{"compound": "CoIn6", "space_group": "P4/mmm", "system": "-2% uniaxial strain along [100]", "method": "PET-OMat-S (machine-learned potential)", "V/N [Å³/atom]": 23.9}